We ran r2SCAN on La$_{9}$YMg$_{2}$ (P4/mmm, No. 123) and found that its field gradient's asymmetry (Mg) is 0.00. We ran r2SCAN on K2Ca(CO3)2 (R-3m) and found that its field gradient's asymmetry (C) is 0.00, its field gradient Vzz (O) is 12.3 ×10²¹ V/m², its field gradient's asymmetry (O) is 0.99, its quadrupole coupling size (O) is 7.60 MHz and its highest NQR line (O) is 2.01 MHz. We ran r2SCAN on ordered Ba$_{0.25}$Sr$_{0.5}$Ca$_{0.25}$ (Pmm2, No. 25) and found that its field gradient's asymmetry (Ba) is 0.55 and its field gradient's asymmetry (Ca) is 0.17. When BaIrZnIn$_{2}$ (P4/mmm, No. 123) is calculated with r2SCAN, the field gradient's asymmetry (Ba) is 0.00, the field gradient Vzz (Zn) is -15.0 ×10²¹ V/m² and the field gradient's asymmetry (Zn) is 0.00. We ran r2SCAN+U on Ba$_{2}$GdPuO$_{6}$ (Fm$\bar{3}$m, No. 225) and found that its field gradient's asymmetry (O) is 0.01, its quadrupole coupling size (O) is 0.243 MHz and its highest NQR line (O) is 0.073 MHz. We ran r2SCAN on Na$_{3}$(SeO$_{4}$)F (P$\bar{4}$3m, No. 215) and found that its field gradient's asymmetry (O) is 0.00, its quadrupole coupling size (O) is 10.2 MHz, its highest NQR line (O) is 3.06 MHz and its field gradient Vzz (F) is 0.00 ×10²¹ V/m².